First-principles data

According to LDA, yttrium trifluoride (Immm, orthorhombic) has a unit cell volume (Z = 4) of 224.7 Å³.

At the MACE-MPA-0 (machine-learned potential) level, Ag2NaCl3 (I4/mmm, tetragonal) shows a unit cell volume (Z = 2) of 270.3 Å³.